According to r²SCAN, Zr7Rh2Pt2 in Imm2 has an ε2 at 0.5 eV excluding the intraband (Drude) term of 105, an ε2 at 0.75 eV excluding the intraband (Drude) term of 62, an ε2 at 1 eV excluding the intraband (Drude) term of 44, an ε2 at 1.25 eV excluding the intraband (Drude) term of 38, an ε2 at 1.5 eV excluding the intraband (Drude) term of 29 and an ε2 at 2 eV excluding the intraband (Drude) term of 21.
According to r²SCAN, Pd5Cu6Au in Cmmm, no. 65 has an ε2 at 0.5 eV excluding the intraband (Drude) term of 17, an ε2 at 0.75 eV excluding the intraband (Drude) term of 24, an ε2 at 1 eV excluding the intraband (Drude) term of 29, an ε2 at 1.25 eV excluding the intraband (Drude) term of 32, an ε2 at 1.5 eV excluding the intraband (Drude) term of 29 and an ε2 at 2 eV excluding the intraband (Drude) term of 17.
According to r²SCAN, MgHfRhIr in F-43m, no. 216 has an ε2 at 0.5 eV excluding the intraband (Drude) term of 121, an ε2 at 0.75 eV excluding the intraband (Drude) term of 78, an ε2 at 1 eV excluding the intraband (Drude) term of 55, an ε2 at 1.25 eV excluding the intraband (Drude) term of 37, an ε2 at 1.5 eV excluding the intraband (Drude) term of 24 and an ε2 at 2 eV excluding the intraband (Drude) term of 10.
According to r²SCAN, Zr3Ru4Ga in P4/mmm, no. 123 has an ε2 at 3 eV excluding the intraband (Drude) term of 23 and an ε2 at 5 eV excluding the intraband (Drude) term of 15.
According to r²SCAN, HfNbSn in I4/mmm, no. 139 has an ε2 at 0.5 eV excluding the intraband (Drude) term of 51, an ε2 at 0.75 eV excluding the intraband (Drude) term of 46, an ε2 at 1 eV excluding the intraband (Drude) term of 32, an ε2 at 1.25 eV excluding the intraband (Drude) term of 25, an ε2 at 1.5 eV excluding the intraband (Drude) term of 23 and an ε2 at 2 eV excluding the intraband (Drude) term of 23.
According to r²SCAN, Ta3Nb2Ir in Cmmm has an ε2 at 3 eV excluding the intraband (Drude) term of 18 and an ε2 at 5 eV excluding the intraband (Drude) term of 17.
At the r²SCAN level, Rh5Cu2SiB2 in P4/mbm, no. 127 shows an ε2 at 3 eV excluding the intraband (Drude) term of 13 and an ε2 at 5 eV excluding the intraband (Drude) term of 7.7.
According to r²SCAN, Sc2Rh5Ir in Pbam has an ε2 at 0.5 eV excluding the intraband (Drude) term of 44, an ε2 at 0.75 eV excluding the intraband (Drude) term of 49, an ε2 at 1 eV excluding the intraband (Drude) term of 77, an ε2 at 1.25 eV excluding the intraband (Drude) term of 75, an ε2 at 1.5 eV excluding the intraband (Drude) term of 61 and an ε2 at 2 eV excluding the intraband (Drude) term of 22.